Q: What does DD-RSH-CAM give for F on S's site in Zn3Se2S [Cc]?
A: The (1+/1−) CTL above the VBM is 2.62 eV and the (1+/1−) CTL below the CBM is 0.69 eV.

Task: estimate the r2SCAN + spin-orbit coupling result for L-Mg2NF.
Answer: spin-splitting energy ΔE (VB) 0.00 meV, linear spin-splitting coefficient for holes 0.00 eV Å, spin splitting of the conduction band 0.00 meV and conduction-band spin-splitting coefficient α 0.00 eV Å

Task: estimate the DFT (r2SCAN) result for SrCaAgSi3 [Fmmm].
Answer: real permittivity ε′ at 633 nm 12 and imaginary permittivity ε″ at 633 nm 12

Q: What does DFT (r2SCAN) give for SmIrIn2 [Cmcm]?
A: The ρa(300 K) is 34 micro-ohm cm, the b-axis resistivity at 300 K is 45 micro-ohm cm and the resistivity ρc at T = 300 K is 30 micro-ohm cm.

Q: What does DFT (r2SCAN) give for Sr3Pd4In7 [C2/m]?
A: The bulk resistivity times mean free path along the axis where the product is largest is 33.0 ×10⁻¹⁶ Ω m².

Task: estimate the hybrid DFT (HSE06) result for C5H8NO4Tl [P2_1].
Answer: theoretical bandgap in the monolayer limit 4.45 eV

Q: What does DFT-PBEsol give for In2BiSbSe4 [P2/m] (-0.8% biaxial strain in the (001) plane)?
A: The lowest zone-centre optic mode frequency (negative when imaginary) is 40.51 cm^-1.

Task: estimate the r2SCAN+rVV10 result for BaCaTe2 [R-3m].
Answer: electric field gradient Vzz at Ba -1.95 ×10²¹ V/m², Ba quadrupolar asymmetry parameter ηQ 0.00, Ba NQCC (absolute value) 11.1 MHz, Ba NQR frequency ν_NQR (highest line) 5.56 MHz, electric field gradient Vzz at Ca 0.35 ×10²¹ V/m² and Ca quadrupolar asymmetry parameter ηQ 0.00

Q: What does DFT (r2SCAN) give for chalcopyrite Ga2AsP?
A: The Kurtz–Perry effective second-harmonic generation coefficient dKP is 53.3 pm/V, the max. d_SHG (all polarizations parallel) is 72.9 pm/V and the Miller δ is 0.065 pm/V.

Task: estimate the DFT (r2SCAN) result for SrPt2CuGa [I-4m2].
Answer: nearest-neighbour Pt–Cu distance 2.54 Å, nearest-neighbour Pt–Ga distance 2.54 Å and nearest-neighbour Sr–Pt distance 3.26 Å

Task: estimate the r2SCAN+SOC result for Nb4C3N [Cmmm].
Answer: formation energy -0.83 eV per atom

Q: What does r2SCAN + spin-orbit coupling give for HgInPSe [R3m] (remark: The undoped crystal's own electrons and holes change the coefficient by 10 μV/K or more up to 10¹⁸ per cm³ at 300 K, up to 10¹⁹ at 600 K and up to 10¹⁹ at 900 K, and the second set's often at heavier doping and lower temperature too. Those values, of which some even have their sign reversed, hang on the gap, and on giving electrons and holes the same relaxation time. r2SCAN usually makes a gap too narrow. HSE06 gives these bands a gap of 0.55 eV)?
A: The Seebeck coefficient S of the undoped material at 300 K is -266 μV K⁻¹, the Seebeck coefficient S of the undoped material at 600 K is -144 μV K⁻¹ and the Seebeck coefficient S of the undoped material at 900 K is -104 μV K⁻¹.